Simulation summary

We ran rVV10 on monoclinic Mg4TaNbN6 (C2, no. 5) and found that its cell volume (24 atoms) is 256.6 Å³.
When monoclinic K2TlAsOS2 (Cm, no. 8) is calculated with r2SCAN meta-GGA, the cell volume (14 atoms) is 382.3 Å³.
When tetragonal GdZnBr5 (P4/n, no. 85) is calculated with r2SCAN meta-GGA, the cell volume (14 atoms) is 450.4 Å³.
We ran r2SCAN meta-GGA on TiIn2Ge (P21) and found that its cell volume is 886.8 Å³ and its number of formula units Z is 10.
We ran r2SCAN+rVV10 on orthorhombic Rb3CuO2F2 (Immm, no. 71) and found that its cell volume (Z = 4) is 624.6 Å³ and its volume per atom is 19.52 Å³.
We ran r2SCAN+rVV10 on orthorhombic BaCaInN (Cmcm, no. 63) and found that its cell volume (16 atoms) is 423.4 Å³.
When orthorhombic K2AgVS4 (Fddd, no. 70) is calculated with HSE06 hybrid DFT, the cell volume is 1732 Å³ and the number of atoms in the cell is 64.
We ran SevenNet-l3i5 (machine-learned potential) on orthorhombic Mn3CuO4 (Fmmm, no. 69) and found that its cell volume (Z = 4) is 403.2 Å³.